Computed values

According to MACE-MPA-0+D3(BJ) (machine-learned potential), AuInSTe [I212121] has an E_f of -0.22 eV per atom.

According to HSE06, BiHfNbO6 [P42nm] has a calculated minimum direct band gap of 3.47 eV, a calculated band gap including spin-orbit coupling of 3.26 eV and a calculated SOC-corrected minimum direct gap of 3.31 eV.

According to r²SCAN with HSE06 band edges, tantalum-site boron in B-tantalum pentoxide (at the defect's most favorable μ limit) has a formation energy at the VBM for charge state +4 of 0.12 eV, a formation energy at the VBM for charge state +3 of 0.31 eV, a formation energy at the VBM for charge state +2 of 1.43 eV, a formation energy at the VBM for charge state +1 of 2.58 eV, a formation energy at the VBM for charge state -1 of 5.86 eV and a formation energy at the VBM for charge state -2 of 7.04 eV.

According to r2SCAN, Ca2Ni2Rh3B4 [Fmmm] has an intraband plasma frequency of 2.64 eV, an rms electron group velocity at E_F of 3.23 ×10⁵ m/s, an interconnect figure of merit ρλ of 24.3 ×10⁻¹⁶ Ω m², a minimum unscreened plasma frequency of 2.07 eV, a Drude plasma energy (maximum over directions) of 2.96 eV and a ρ × λ (best axis) of 19.8 ×10⁻¹⁶ Ω m².

According to HSE06, La5MnOs3O16 [P-1] has a largest sphere-integrated Mn moment magnitude of 4.15 μ_B, a largest sphere-integrated Os moment magnitude of 1.37 μ_B and a largest sphere-integrated O moment magnitude of 0.15 μ_B.

At the r2SCAN level, Ti2Ta3Al3 [Pmmm] shows a real relative permittivity (n² − k²) at 633 nm of -2.4 and an imaginary dielectric function ε_2(633 nm) of 21.

At the r²SCAN+rVV10 level, TlSmS2 [R-3m] shows a volume of 26.8 Å³ per atom.

According to r2SCAN, Sc2CrFe3 [P63/mmc] has a number of 3d electrons per scandium atom in filled states of 1.9, a centroid of the occupied Sc 3d PDOS (E_F = 0) of -1.71 eV, a number of 3d electrons per chromium atom in filled states of 5.1, a centroid of the occupied Cr 3d PDOS (E_F = 0) of -2.47 eV, a number of 3d electrons per iron atom in filled states of 6.7 and a centroid of the occupied Fe 3d PDOS (E_F = 0) of -2.54 eV.

At the r2SCAN level, CaZrSiGeO7 [P1] (-0.8% (001) biaxial strain) shows a volume of 12.9 Å³ per atom.

At the HISS+SOC level, Zr2PtPdAl2 [P-6m2] (keeping the Zr2PtPdGa2 lattice) shows a D(E) averaged from about 0.2 eV below to about 0.2 eV above E_F of 0.533 states/eV per atom.

At the r2SCAN level, Rb3PuNb2O8 [P-3m1] shows a site-resolved magnetic moment (Pu) of 4.39 μ_B.

At the SevenNet-0 (machine-learned potential) level, LaAg3Zn2 [P6/mmm] shows a volume of 20.5 Å³ per atom.

According to r2SCAN, Ir2TaGa [I4/mmm] has an E_f of -0.66 eV per atom.

At the r²SCAN+rVV10 with HSE06 band edges level, the orthorhombic Sr2PdO3 (001)/hexagonal MoTe2 (0001) interface shows a barrier height for holes going from the film to the substrate of 0.16 eV and a barrier height for electrons going from the substrate to the film of 0.99 eV.

At the r2SCAN level, YPt5Ge [P4/mmm] shows a DOS at E_F of 0.23 per eV per atom.

According to r2SCAN, non-crystalline Cu57Ta37Zr6 (remark: a learned potential made the glass; the alloy has partly unmixed) has a density of 12.1 g/cm^3.

According to HSE06 + spin-orbit coupling, valence-band holes in LaTaS4 [I41/amd] has a maximum power factor per unit relaxation time (PF/τ) at 300 K of 10 ×10¹⁰ W/(m K² s), a maximum power factor per unit relaxation time (PF/τ) at 600 K of 21 ×10¹⁰ W/(m K² s) and a maximum power factor per unit relaxation time (PF/τ) at 900 K of 31 ×10¹⁰ W/(m K² s).

According to r2SCAN, a complex of oxygen-site fluorine and oxygen-site nitrogen in zircon-type hafnium silicate (remark: the host may rearrange around F_O–N_O(-2)) has a metastable double acceptor level (-/2-) above E_v of 4.33 eV.

At the MACE-MPA-0 (machine-learned potential) level, B19 MoIr [Pmma] (-3% uniaxial strain along [001]) shows an energy relative to the unstrained structure of 22.15 meV/atom and a σ_uniaxial (tensile > 0) of -16.16 GPa.

According to r2SCAN, SrCaAl2Si2O8F2 [C2] (-2.25% (010) biaxial strain) has a lattice constant a of 6.363 Å, a lattice parameter b of 8.694 Å, a lattice parameter c of 6.809 Å, a density of 3.912 g/cm^3, a mean nearest-neighbor separation of 1.764 Å and a minimum first-shell coordination distance d_min of Sr of 2.396 Å.

At the r2SCAN level, Sc2SbSe [P-6m2] shows a wavelength of the reflectance dip of 480 nm and a dip reflectivity R_dip of 31 %.

At the r²SCAN with HSE06 band edges level, Cr on Cu's site in stannite Cu2HgGeS4 [I-42m] (in the growth that favours it most) shows a defect formation energy E^f for a mid-gap Fermi level of 1.49 eV.

At the r2SCAN level, Cu3Ag2Au3 [Immm] shows a number of 3d electrons per copper atom in filled states of 9.8, a centroid of the occupied Cu 3d PDOS (E_F = 0) of -2.45 eV, a number of 4d electrons per silver atom in filled states of 9.9, a centroid of the occupied Ag 4d PDOS (E_F = 0) of -4.86 eV, a number of 5d electrons per gold atom in filled states of 9.8 and a centroid of the occupied Au 5d PDOS (E_F = 0) of -4.71 eV.

At the r2SCAN level, Ti2As [P-62m] (remark: doubtful: the average over energy may be far from the value at the Fermi level itself, and can even change the other way) shows a D(E) averaged from about 0.2 eV below to about 0.2 eV above E_F of 1.135 states/eV per atom.